Simulation summary

Within r²SCAN + SOC, p-type carriers in BaSrHfSnO6 [F-43m, no. 216] is found to have a Seebeck coefficient α for a doping density of 1e+18/cm³ at 300 K of 733 uV/K, a Seebeck coefficient α for a doping density of 1e+19/cm³ at 300 K of 535 uV/K, a Seebeck coefficient α for a doping density of 1e+20/cm³ at 300 K of 339 uV/K and a Seebeck coefficient α for a doping density of 1e+21/cm³ at 300 K of 155 uV/K. Electrons in the conduction band of Pt3Si [C2/m, no. 12] was studied in r²SCAN + SOC (remark: The undoped crystal's own electrons and holes change the coefficient by 10 μV/K or more up to 10²¹ per cm³ at 300 K, up to 10²¹ at 600 K and up to 10²¹ at 900 K, and the second set's often at heavier doping and lower temperature too. Those values, of which some even have their sign reversed, hang on the overlap, and on giving electrons and holes the same relaxation time), where its Seebeck coefficient α for a doping density of 1e+18/cm³ at 300 K equals 7 uV/K, its Seebeck coefficient α for a doping density of 1e+19/cm³ at 300 K equals 7 uV/K, its Seebeck coefficient α for a doping density of 1e+20/cm³ at 300 K equals 4 uV/K and its Seebeck coefficient α for a doping density of 1e+21/cm³ at 300 K equals -19 uV/K. Electrons in Ag5VO4F2 [Amm2] was studied in r²SCAN + SOC (remark: The undoped crystal's own electrons and holes change the coefficient by 10 μV/K or more up to 10¹⁸ per cm³ at 900 K, and the second set's often at heavier doping and lower temperature too. Those values hang on the gap, and on giving electrons and holes the same relaxation time. r2SCAN usually makes a gap too narrow. HSE06 gives these bands a gap of 1.97 eV), where its Seebeck coefficient α for a doping density of 1e+18/cm³ at 300 K equals -557 uV/K, its Seebeck coefficient α for a doping density of 1e+19/cm³ at 300 K equals -359 uV/K, its Seebeck coefficient α for a doping density of 1e+20/cm³ at 300 K equals -171 uV/K and its Seebeck coefficient α for a doping density of 1e+21/cm³ at 300 K equals -41 uV/K. Electrons in Cu3VTe3S [R3m] was studied in r²SCAN + SOC (remark: The undoped crystal's own electrons and holes change the coefficient by 10 μV/K or more up to 10¹⁹ per cm³ at 600 K and up to 10²⁰ at 900 K, and the second set's often at heavier doping and lower temperature too. Those values, of which some even have their sign reversed, hang on the gap, and on giving electrons and holes the same relaxation time. r2SCAN usually makes a gap too narrow. HSE06 gives these bands a gap of 0.99 eV), where its Seebeck coefficient α for a doping density of 1e+18/cm³ at 300 K equals -687 uV/K, its Seebeck coefficient α for a doping density of 1e+19/cm³ at 300 K equals -489 uV/K, its Seebeck coefficient α for a doping density of 1e+20/cm³ at 300 K equals -295 uV/K and its Seebeck coefficient α for a doping density of 1e+21/cm³ at 300 K equals -131 uV/K. Electrons in the conduction band of CsNa3P4O12·4H2O [Imm2, no. 44] was studied in r²SCAN + SOC, where its Seebeck coefficient α for a doping density of 1e+18/cm³ at 300 K equals -414 uV/K, its Seebeck coefficient α for a doping density of 1e+19/cm³ at 300 K equals -222 uV/K and its Seebeck coefficient α for a doping density of 1e+20/cm³ at 300 K equals -73 uV/K. Within r²SCAN + SOC, holes in Ba4Nb2TeO12 [R3m] (remark: The holes are so heavy that they may hop rather than move in bands, which the calculation assumes) is found to have a Seebeck coefficient α for a doping density of 1e+18/cm³ at 300 K of 798 uV/K, a Seebeck coefficient α for a doping density of 1e+19/cm³ at 300 K of 599 uV/K, a Seebeck coefficient α for a doping density of 1e+20/cm³ at 300 K of 401 uV/K and a Seebeck coefficient α for a doping density of 1e+21/cm³ at 300 K of 202 uV/K. Within HSE06 + SOC, electrons in the conduction band of ordered Hg0.25Zn0.75O [Pmn2_1, no. 31] is found to have a Seebeck coefficient α for a doping density of 1e+18/cm³ at 300 K of -282 uV/K, a Seebeck coefficient α for a doping density of 1e+19/cm³ at 300 K of -113 uV/K and a Seebeck coefficient α for a doping density of 1e+20/cm³ at 300 K of -31 uV/K. Electrons in Ag2CdSnSe2S2 [Fmm2] was studied in HSE06 + SOC, where its Seebeck coefficient α for a doping density of 1e+18/cm³ at 300 K equals -237 uV/K, its Seebeck coefficient α for a doping density of 1e+19/cm³ at 300 K equals -85 uV/K and its Seebeck coefficient α for a doping density of 1e+20/cm³ at 300 K equals -24 uV/K. Within HSE06 + SOC, p-type carriers in scandium carbonate (Sc2(CO3)3) [I2_13, no. 199] (remark: The holes are so heavy that they may hop rather than move in bands, which the calculation assumes) is found to have a Seebeck coefficient α for a doping density of 1e+18/cm³ at 300 K of 821 uV/K, a Seebeck coefficient α for a doping density of 1e+19/cm³ at 300 K of 623 uV/K, a Seebeck coefficient α for a doping density of 1e+20/cm³ at 300 K of 424 uV/K and a Seebeck coefficient α for a doping density of 1e+21/cm³ at 300 K of 226 uV/K. Electrons in the conduction band of RbLaO2 [R-3m, no. 166] was studied in r²SCAN + SOC, where its Seebeck coefficient α for a doping density of 1e+18/cm³ at 300 K equals -548 uV/K, its Seebeck coefficient α for a doping density of 1e+19/cm³ at 300 K equals -351 uV/K, its Seebeck coefficient α for a doping density of 1e+20/cm³ at 300 K equals -167 uV/K and its Seebeck coefficient α for a doping density of 1e+21/cm³ at 300 K equals -46 uV/K. Within r²SCAN + SOC, electrons in the conduction band of NaNdS2 [R-3m, no. 166] is found to have a Seebeck coefficient α for a doping density of 1e+18/cm³ at 300 K of -531 uV/K, a Seebeck coefficient α for a doping density of 1e+19/cm³ at 300 K of -334 uV/K, a Seebeck coefficient α for a doping density of 1e+20/cm³ at 300 K of -152 uV/K and a Seebeck coefficient α for a doping density of 1e+21/cm³ at 300 K of -42 uV/K. Within HSE06 + SOC, holes in Si2SeS3 [Cm] is found to have a Seebeck coefficient α for a doping density of 1e+18/cm³ at 300 K of 636 uV/K, a Seebeck coefficient α for a doping density of 1e+19/cm³ at 300 K of 438 uV/K, a Seebeck coefficient α for a doping density of 1e+20/cm³ at 300 K of 246 uV/K and a Seebeck coefficient α for a doping density of 1e+21/cm³ at 300 K of 77 uV/K.